[DFT-PBEsol] CuMn5Pt6 (#12) (remark: not the ground state): mean distance from the Cu site to its 12 nearest neighbours = 2.731 Å